BeHg2Se3 (space group Cmc21) by MACE-MPA-0+D3(BJ) (machine-learned potential) -> cell volume V 584.6 Å³, number of formula units Z 4, volume per atom 24.36 Å³
scheelite-type SrMoO4 (space group I41/a) by B3LYP -> unit cell volume (Z = 4) 365.0 Å³, volume per atom 15.21 Å³
CsKS (space group R-3m) by vdW-DF -> cell volume (hexagonal axes, Z = 6) 743.6 Å³
UFeSi2 (space group Immm) by r²SCAN -> volume of the conventional unit cell 522.9 Å³, number of formula units Z 8, volume per atom 16.34 Å³